According to DFT (PBEsol), C40 TaGe2 has a total magnetic moment per formula unit of 0.00 μB.